DFT-HSE06 predicts that Rb2AgF4 [I4/mmm] has a sizes of the largest moments within atomic spheres (Ag) of 0.63 μB and a sizes of the largest moments within atomic spheres (F) of 0.12 μB.
DFT-HSE06 gives PdAsO4·H2O [#15] a sizes of the largest moments within atomic spheres (Pd) of 0.61 μB.
DFT-HSE06 gives UCa2Na3O6 [#12] a sizes of the largest moments within atomic spheres (U) of 0.88 μB.
DFT-HSE06 gives O1-CoO2 [P-3m1] a sizes of the largest moments within atomic spheres (Co) of 1.03 μB.
DFT-HSE06 gives MoSr2Li3O6 [#12] a sizes of the largest moments within atomic spheres (Mo) of 0.54 μB.
DFT-HSE06 predicts that CrV2(PO4)3 [C2/c] has a sizes of the largest moments within atomic spheres (Cr) of 2.53 μB and a sizes of the largest moments within atomic spheres (V) of 1.49 μB.
DFT-HSE06 gives NiLa2BaO5 [#71] a sizes of the largest moments within atomic spheres (Ni) of 1.65 μB.
DFT-HSE06 predicts that RhLi2Rb2O4 [#12] has a sizes of the largest moments within atomic spheres (Rh) of 0.60 μB.
DFT-HSE06 gives Cs2AgYbCl6 [Fm-3m] a sizes of the largest moments within atomic spheres (Yb) of 0.98 μB.
DFT-HSE06 gives Ni5Ba6O15 [#155] a sizes of the largest moments within atomic spheres (Ni) of 1.71 μB.
DFT-HSE06 predicts that CoCs2I5 [#107] has a sizes of the largest moments within atomic spheres (Co) of 2.42 μB.
DFT-HSE06 gives Li2CoSiO4 [Pmn21] a sizes of the largest moments within atomic spheres (Co) of 2.53 μB.